## MnCuP (space group Pnma)
DFT-r2SCAN results
density: 6.15 g/cm³
cohesive energy: 3.88 eV/atom
states at Fermi level: 0.02 per eV per atom

## Mg2Ru3TaO12 (space group I41md)
a test of r²SCAN's magnetic order (no splitting calculated) results
mean altermagnetic splitting in HSE06: 0.000 eV